LDA predicts that InBC (space group P-6m2) has a volume of the unit cell of 35.19 Å³ and a number of atoms in the cell of 3. r²SCAN gives LiY2B6 (space group P2/m) a cell volume (Z = 2) of 196.4 Å³. GGA-PBEsol predicts that ZnS2 (space group Pa-3) has a unit cell volume of 204.2 Å³, a number of atoms in the cell of 12 and a volume per atom of 17.02 Å³. SevenNet-l3i5 (machine-learned potential) gives LaInAl2O6 (space group R32) a unit cell volume (hexagonal axes, 30 atoms) of 322.9 Å³. GGA-PBEsol predicts that Mg2Pd2Al (space group C2/m) has a volume of the unit cell of 171.8 Å³ and a number of formula units Z of 2. mBEEF gives CaSb2O4 (space group C2/m) (remark: doubtful: it relaxed to a cell whose proportions differ from the given one's by over 8%) a unit cell volume (14 atoms) of 256.0 Å³ and a volume per atom of 18.29 Å³. HSE predicts that wurtzite-kesterite Ag2ZnSiS4 has a volume of the conventional unit cell of 338.7 Å³ and a number of formula units Z of 2. MACE-MPA-0 (machine-learned potential) gives Ti4AgZn (space group P4/mmm) (remark: doubtful: it relaxed to a cell whose proportions differ from the given one's by over 8%) a unit cell volume (Z = 1) of 100.1 Å³. HSE predicts that NbIrCuAl (space group F-43m) has a unit cell volume of 232.7 Å³, a number of atoms in the cell of 16 and a volume per atom of 14.54 Å³. MACE-MPA-0 (machine-learned potential) gives A15 Nb3Pt a cell volume of 140.1 Å³ and a number of formula units Z of 2. N12 predicts that CuAl (space group Pm-3m) has a unit cell volume of 25.45 Å³ and a number of formula units Z of 1. r²SCAN gives ScAl2BP4 (space group Imm2) a unit cell volume of 307.7 Å³ and a number of atoms in the cell of 16.